Computed values

Pd-Ag compound Pd3Ag2 (space group #166)
functional: DFT-r2SCAN
volume of the unit cell (hexagonal axes, Z = 3): 236.5 Å³
volume per atom: 15.77 Å³

TaNbV2O10 (tantalum niobium vanadium oxide) (space group #6)
functional: DFT-r2SCAN
unit cell volume: 212.8 Å³
number of formula units Z: 1

Sr2HfRuO6 (strontium hafnium ruthenium oxide) (space group #127)
functional: PET-MAD-S 1.6 (machine-learned potential)
cell volume V (Z = 2): 256.0 Å³

PbMn3O7 (lead manganese oxide) (space group #11)
functional: PBE+U
unit cell volume (22 atoms): 258.7 Å³

Ag2CdSiSe4 (space group C2)
functional: DFT-PBE
unit cell volume (16 atoms): 436.4 Å³
volume per atom: 27.28 Å³

TiNbB2 (titanium niobium boride) (space group #38)
functional: MACE-MPA-0 (machine-learned potential)
cell volume (Z = 2): 88.43 Å³

BeZnS2 (beryllium zinc sulfide) (space group #122)
functional: DFT-PBEsol
unit cell volume (Z = 4): 264.7 Å³

TiAs2O6Cl2 (space group P-3)
functional: HSE06+D3(BJ)
cell volume V (Z = 1): 211.3 Å³
volume per atom: 19.21 Å³

Ga3AlIn2Sb3As3 (space group P1)
functional: SevenNet-l3i5 (machine-learned potential)
unit cell volume (12 atoms): 344.8 Å³

InAlNSb (space group #160)
functional: DFT-PBE
volume of the conventional unit cell (hexagonal axes): 267.2 Å³
number of formula units Z: 3

V-Co-Rh compound VCo2Rh (space group #123)
functional: DFT-r2SCAN
volume of the unit cell: 48.20 Å³
number of atoms in the cell: 4

Lu4SbSe3 (space group I4/mmm)
functional: r2SCAN+SOC
unit-cell volume (16 atoms): 377.1 Å³